Calculated properties

crystal	symmetry	functional	result
PbGaPuO5	#15	r2SCAN+U	average Bader volume of Pb 22.3 Å^3; average Bader volume of Ga 9.2 Å^3; average Bader volume of Pu 14.6 Å^3; average Bader volume of O 15.3 Å^3
Zr3RhZn2	#123	r2SCAN	average Bader volume of Zr 15.6 Å^3; average Bader volume of Rh 22.6 Å^3; average Bader volume of Zn 19.5 Å^3
NiAuSe2	#194	r2SCAN	average Bader volume of Ni 10.6 Å^3; average Bader volume of Au 27.1 Å^3; average Bader volume of Se 22.0 Å^3
Y3ZrZn4	#123	r2SCAN	average Bader volume of Y 17.4 Å^3; average Bader volume of Zr 18.1 Å^3; average Bader volume of Zn 25.4 Å^3
tellurium	#221	r2SCAN+rVV10	average Bader volume of Te 31.9 Å^3
AgIn5Se8	#111	r2SCAN+rVV10	average Bader volume of Ag 23.6 Å^3; average Bader volume of In 21.1 Å^3; average Bader volume of Se 33.3 Å^3
V2Pd8Sb	#12	r2SCAN	average Bader volume of V 10.3 Å^3; average Bader volume of Pd 16.2 Å^3; average Bader volume of Sb 17.1 Å^3
LaAg3Al	#107	r2SCAN	average Bader volume of La 23.9 Å^3; average Bader volume of Ag 24.3 Å^3; average Bader volume of Al 13.0 Å^3
Ti3Ge2	#127	r2SCAN	average Bader volume of Ti 12.2 Å^3; average Bader volume of Ge 21.6 Å^3
Ca2Au15Bi2	#166	r2SCAN	average Bader volume of Ca 14.4 Å^3; average Bader volume of Au 20.9 Å^3; average Bader volume of Bi 25.7 Å^3
Ba2Mn2O5	#55	r2SCAN+U	average Bader volume of Ba 21.7 Å^3; average Bader volume of Mn 9.7 Å^3; average Bader volume of O 12.8 Å^3
Sc6Cu5Ga	#65	r2SCAN	average Bader volume of Sc 11.7 Å^3; average Bader volume of Cu 22.4 Å^3; average Bader volume of Ga 25.1 Å^3